Calculated properties

According to SevenNet-l3i5 (machine-learned potential), VPd (100) [Pnma] (film thickness 4.6 Å) has an E_surf of 1.2 J m⁻².
According to r2SCAN meta-GGA, Cs7Li4TlTa4O16 (010) [P1] has an E_surf of 0.1 J m⁻².